hexagonal ScMgAl [P6_3/mmc] was studied in DFT (r2SCAN), where its unscreened plasma energy of free electrons equals 3.86 eV, its least unscreened plasma energy over polarisations equals 3.69 eV, its lowest plasmon equals 13.56 eV, its plasmonic quality −ε1/ε2 at 633 nm equals 0.14, its sunlight absorbed by an opaque piece equals 44 % and its daylight through a 10 nm film equals 32 %.
Within DFT (r2SCAN), rhombohedral La2YPt9 [R-3m] is found to have a mean interband ε2 from 800 to 2500 nm of 44.
Within N12, Zr2Mn6B [Fm-3m] is found to have a net moment of 1.1 μB per atom.
Within DFT (r2SCAN), rhombohedral Cs2U3HfO12 [R-3m] is found to have an energy of formation of -3.2 eV per atom.
Within r2SCAN with HSE06 band edges, Y on Al's site in wurtzite AlN [P63mc] is found to have a zero phonon line (electron capture at charge +1) of 5.11 eV, a relaxation energy (electron capture at charge +1) of 0.66 eV, a mean phonon energy (electron capture at charge +1) of 73 meV, a lower bound on the Huang Rhys factor (electron capture at charge +1) of 9.1, a classical barrier to nonradiative capture (electron capture at charge +1) of 7.46 eV and an emission peak if radiative (electron capture at charge +1) of 4.45 eV.
Within r2SCAN+rVV10, Tl3Y2NpS6 [C2/m] is found to have a net moment of 0.0 μB per atom.
Cd2Ge7O16 [P-4b2] (gap: HSE06, wavelength: 589, thickness: 500) was studied in r2SCAN with independent particles and HSE06's gap, at long wavelengths, where its long-wave refractive index by independent particles equals 1.813 and its long-wave birefringence by independent particles equals 0.003.
Within r2SCAN+rVV10, monoclinic CoVTe4 [P2/m] is found to have a theoretical band gap of 0.0 eV.
Within DFT (r2SCAN), PdPtAgB [R3m] is found to have an interband ε2 (0.5 eV) of 31, an interband ε2 (0.75 eV) of 35, an interband ε2 (1 eV) of 20, an interband ε2 (1.25 eV) of 24, an interband ε2 (1.5 eV) of 22 and an interband ε2 (2 eV) of 17.
orthorhombic CaFeGaO4 [Cmcm] was studied in r2SCAN+U, where its vibrational free energy (50 K) equals 66 meV/atom, its vibrational free energy (100 K) equals 64 meV/atom, its vibrational free energy (200 K) equals 56 meV/atom, its vibrational free energy (298 K) equals 39 meV/atom, its vibrational free energy (600 K) equals -46 meV/atom and its vibrational free energy (1000 K) equals -216 meV/atom.
Electrons in cotunnite-type CaH2 [Pnma] was studied in r2SCAN+SOC, where its Seebeck coefficient at 900 K (doping 1e+18 per cm³) equals -727 μV/K, its Seebeck coefficient at 900 K (doping 1e+19 per cm³) equals -529 μV/K, its Seebeck coefficient at 900 K (doping 1e+20 per cm³) equals -332 μV/K and its Seebeck coefficient at 900 K (doping 1e+21 per cm³) equals -152 μV/K.
orthorhombic GaPSe2S2 [P222] was studied in r2SCAN and r2SCAN+rVV10 (remark: signs depend on the cell's orientation), where its ions' part of the Pockels coefficient (r52) equals 0.56 pm/V, its ions' part of the Pockels coefficient (r41) equals 0.04 pm/V and its ions' part of the Pockels coefficient (r63) equals -0.11 pm/V.